DFT results

compound; space group; case; functional; remark; result
gallium(III) nitride (GaN); -; Sc–Ge defect pair (Sc_Ga–Ge_Ga); HSE06; -; pair binding energy (Ge_Ga^+ + Sc_Ga^0 -> (Ge_Ga-Sc_Ga)^+, positive means attraction) 0.03 eV
zinc blende boron nitride; -; vacancy–Be defect pair (V_B–Be_B); HSE06; Be_B–v_B can rearrange into a lower defect; "pair binding energy (p-type limit, EF = Ev, positive means attraction) 0.64 eV; pair binding energy (EF = Ev + Eg/2, positive means attraction) -0.61 eV; pair binding energy (neutral defects, positive means attraction) 0.89 eV"
alpha-quartz silicon dioxide; -; F–N defect pair (F_i–N_O); HSE06; "N_O–F_i can rearrange into a lower defect; F_i(+1) can rearrange into a lower defect; F_i can rearrange into a lower defect"; pair binding energy (p-type limit, EF = Ev, positive means attraction) 2.18 eV
zinc(II) oxide (ZnO); -; Si–Ga defect pair (Si_Zn–Ga_Zn); HSE06; -; "pair binding energy (p-type limit, EF = Ev, positive means attraction) -1.10 eV; pair binding energy (EF = Ev + Eg/2, positive means attraction) -1.10 eV; pair binding energy (n-type limit, EF = Ec, positive means attraction) -1.10 eV; pair binding energy (neutral defects, positive means attraction) -1.10 eV"
bixbyite indium(III) oxide; Ia-3, no. 206; Zr–Zn defect pair (Zr_In–Zn_In); r2SCAN; the host may rearrange around Zn_In(+1); pair binding energy (Zn_In^+ + Zr_In^+ -> (Zn_In-Zr_In)^2+, positive means attraction) -0.24 eV
hexagonal La2O3; P-3m1; Sr on La's site next to a vacancy of La; PBE0; -; pair binding energy (Sr_La^- + V_La^3- -> (Sr_La-V_La)^4-, positive means attraction) -0.32 eV
corundum (aluminum oxide); -; H–N defect pair (H_i–N_O); PBE0; -; "pair binding energy (N_O^+ + H_i^+ -> (N_O-H_i)^2+, positive means attraction) -0.06 eV; pair binding energy (N_O^0 + H_i^+ -> (N_O-H_i)^+, positive means attraction) 0.39 eV; pair binding energy (N_O^- + H_i^+ -> (N_O-H_i)^0, positive means attraction) 2.35 eV; pair binding energy (N_O^- + H_i^- -> (N_O-H_i)^2-, positive means attraction) -0.42 eV"